Calculated properties

* monoclinic BaNbSbO6 in #8: HISS cell volume per atom 15.6 Å³/atom
* monoclinic Ca2PaNpO8 in #10: r2SCAN cell volume per atom 12.8 Å³/atom
* RbKIn2I4 in P2/m: r²SCAN+rVV10 mean atoms-in-molecules (AIM) basin volume for Rb 29.6 Å3, mean atoms-in-molecules (AIM) basin volume for K 23.4 Å3, mean atoms-in-molecules (AIM) basin volume for In 33.4 Å3, mean atoms-in-molecules (AIM) basin volume for I 57.4 Å3
* wurtzite indium phosphide (21-30) surface in #186, InP-terminated, with InP beneath, from the bulk band edges: HSE06 surface electron affinity 4.02 eV [measured: InP (cubic, F-43m): surface electron affinity 4.38 eV]